Calculated properties

LAK run on NbW4Mo5 (P4/mmm) (remark: doubtful: the k-mesh, or the interpolation on it, may be too coarse) finished: electronic DOS in a window of about ±0.2 eV centered on the Fermi energy = 0.541 states/eV per atom
HSE12s run on MnPtNi4 (Cmmm), [100] axis strained uniaxially by -0.75% finished: electronic DOS in a window of about ±0.2 eV centered on the Fermi energy = 0.235 states/eV per atom, spin polarization near EF = -27.38 %, largest local spin magnetic moment μ_spin = 4.455 Bohr magnetons, total energy per atom referenced to zero strain = 0.221 meV per atom, uniaxial stress σ (positive in tension) = -0.601 GPa
r2SCAN run on WSi3C4 (Amm2) finished: electronic DOS in a window of about ±0.2 eV centered on the Fermi energy = 0.271 states/eV per atom
PBEsol run on Nb5V (C2/m), (110)-oriented surface, 9.2 Å thick finished: electronic DOS in a window of about ±0.2 eV centered on the Fermi energy = 1.403 states/eV per atom
r2SCAN run on Sc3Pd2Au (P4/mmm), cell parameters taken from Sc3Pd2Cu finished: electronic DOS in a window of about ±0.2 eV centered on the Fermi energy = 0.646 states/eV per atom
HSE06 run on fluorite-type plumbic oxide finished: electronic DOS in a window of about ±0.2 eV centered on the Fermi energy = 0.153 states/eV per atom, avg. Fermi velocity vF = 2.157 10⁵ m/s, ΔE relative to Pnnm = 173.1 meV per atom
OFR2 run on FeCoNi2 (P4/mmm), +2% (001) biaxial strain, out-of-plane dimension fixed finished: electronic DOS in a window of about ±0.2 eV centered on the Fermi energy = 0.600 states/eV per atom, avg. Fermi velocity vF = 3.805 10⁵ m/s, spin polarization near EF = -49.73 %, largest local spin magnetic moment μ_spin = 2.847 Bohr magnetons, total energy per atom referenced to zero strain = 11.44 meV per atom, average in-plane stress (tensile positive) = 8.985 GPa
BEEF-vdW run on TaZrC2 (R3m) finished: electronic DOS in a window of about ±0.2 eV centered on the Fermi energy = 0.477 states/eV per atom, avg. Fermi velocity vF = 3.587 10⁵ m/s
r²SCAN+rVV10 run on NbPd2 (I4/mmm), (110) surface, 11.8 Å film finished: electronic DOS in a window of about ±0.2 eV centered on the Fermi energy = 0.676 states/eV per atom
MS2 run on CaNiSiGe2 (I4mm) finished: electronic DOS in a window of about ±0.2 eV centered on the Fermi energy = 0.318 states/eV per atom
HSE12 run on Pd3Au3Cu2 (Immm), (100)-oriented surface, 5.9 Å thick finished: electronic DOS in a window of about ±0.2 eV centered on the Fermi energy = 0.172 states/eV per atom
LDA run on Ni2Ga2Al (P-3m1) finished: electronic DOS in a window of about ±0.2 eV centered on the Fermi energy = 0.263 states/eV per atom
PBEsol+SOC run on Ce3GaN (Pm-3m) finished: electronic DOS in a window of about ±0.2 eV centered on the Fermi energy = 2.150 states/eV per atom, largest local spin magnetic moment μ_spin = 0.466 Bohr magnetons, magnitude of the largest atomic orbital magnetic moment = 0.238 Bohr magnetons
MN12-SX run on nickel monosilicide (Pmmn), shear strain of +4.5% between the [010] and [100] directions finished: electronic DOS in a window of about ±0.2 eV centered on the Fermi energy = 0.189 states/eV per atom, avg. Fermi velocity vF = 7.672 10⁵ m/s
LDA run on Hf2Nb2Zn (I4/mmm) finished: electronic DOS in a window of about ±0.2 eV centered on the Fermi energy = 1.024 states/eV per atom
LDA run on MnAl4 (I4/m), (110)-oriented surface, 13.2 Å thick finished: electronic DOS in a window of about ±0.2 eV centered on the Fermi energy = 0.545 states/eV per atom, spin polarization near EF = -8.77 %, largest local spin magnetic moment μ_spin = 1.751 Bohr magnetons
PBEsol+D3(BJ) run on HgInSb (C2/m) finished: electronic DOS in a window of about ±0.2 eV centered on the Fermi energy = 0.359 states/eV per atom
OFR2 run on Pd2P (Fm-3m) finished: electronic DOS in a window of about ±0.2 eV centered on the Fermi energy = 0.682 states/eV per atom, avg. Fermi velocity vF = 5.707 10⁵ m/s
PBEsol run on EuZn2GaSi (I4mm) (remark: doubtful) finished: electronic DOS in a window of about ±0.2 eV centered on the Fermi energy = 0.874 states/eV per atom
r2SCAN run on CaLaCo4Ge4 (P4/mmm) finished: electronic DOS in a window of about ±0.2 eV centered on the Fermi energy = 0.600 states/eV per atom
r²SCAN+rVV10 run on Y4Sb3S (Pmm2), cell parameters taken from Y4Sb3Se finished: electronic DOS in a window of about ±0.2 eV centered on the Fermi energy = 0.344 states/eV per atom
HSE06 run on Hf2AgAs4 (P-4m2) finished: electronic DOS in a window of about ±0.2 eV centered on the Fermi energy = 0.129 states/eV per atom
AM05 run on Ti3Mo3Ge2Si (P-62m), [0001] axis strained uniaxially by +2% finished: electronic DOS in a window of about ±0.2 eV centered on the Fermi energy = 0.895 states/eV per atom, total energy per atom referenced to zero strain = 3.814 meV per atom, uniaxial stress σ (positive in tension) = 3.945 GPa
r2SCAN run on Be2Au (Fd-3m), on the lattice of Be2Cu finished: electronic DOS in a window of about ±0.2 eV centered on the Fermi energy = 0.103 states/eV per atom, free-carrier plasma energy averaged over all directions = 6.634 eV, directionally averaged resistivity–mean free path product = 13.62 10⁻¹⁶ Ω m²